First-principles data

C₁₃H₁₈N₂O (space group P2₁) was studied in r2SCAN+rVV10, where its single-crystal elastic constant C46 equals -0.5 GPa. Within r2SCAN+rVV10, C7H7ClO4 (space group P-1) is found to have a single-crystal elastic constant C11 of 18.7 GPa, a single-crystal elastic constant C12 of 8.7 GPa, a single-crystal elastic constant C13 of 8.6 GPa, a single-crystal elastic constant C22 of 30.2 GPa, a single-crystal elastic constant C23 of 15.0 GPa and a single-crystal elastic constant C33 of 30.1 GPa. RhGa2 (space group Pnma) was studied in DFT (r2SCAN), where its single-crystal elastic constant C11 equals 226 GPa, its single-crystal elastic constant C12 equals 120 GPa, its single-crystal elastic constant C13 equals 80.6 GPa, its single-crystal elastic constant C22 equals 255 GPa, its single-crystal elastic constant C23 equals 107 GPa and its single-crystal elastic constant C33 equals 194 GPa. Within r2SCAN+rVV10, Sc3In2Te6 (space group C2/m) is found to have a single-crystal elastic constant C46 of 8.7 GPa. Within DFT (r2SCAN), the scandium nickel phosphide Sc₂NiP (space group P2₁/m) is found to have a single-crystal elastic constant C44 of 75.6 GPa, a single-crystal elastic constant C55 of 59.2 GPa, a single-crystal elastic constant C66 of 84.2 GPa, a single-crystal elastic constant C15 of 2.3 GPa, a single-crystal elastic constant C25 of 4.6 GPa and a single-crystal elastic constant C35 of 3.9 GPa. AgGaSiS4 (space group I-4) was studied in DFT (r2SCAN), where its single-crystal elastic constant C11 equals 65.6 GPa, its single-crystal elastic constant C12 equals 23.5 GPa, its single-crystal elastic constant C13 equals 39.5 GPa, its single-crystal elastic constant C33 equals 61.5 GPa, its single-crystal elastic constant C44 equals 27.5 GPa and its single-crystal elastic constant C66 equals 22.8 GPa. the bismuth copper sulfide BiCu₃S₄ (space group Pmn2₁) was studied in DFT (r2SCAN), where its single-crystal elastic constant C44 equals 12.7 GPa, its single-crystal elastic constant C55 equals 12.9 GPa and its single-crystal elastic constant C66 equals 15.0 GPa. Within DFT (r2SCAN), the Zr-Fe-Al compound ZrFeAl₅ (space group P4/mmm) is found to have a single-crystal elastic constant C11 of 228 GPa, a single-crystal elastic constant C12 of 40.6 GPa, a single-crystal elastic constant C13 of 54.5 GPa, a single-crystal elastic constant C33 of 225 GPa, a single-crystal elastic constant C44 of 81.2 GPa and a single-crystal elastic constant C66 of 74.0 GPa.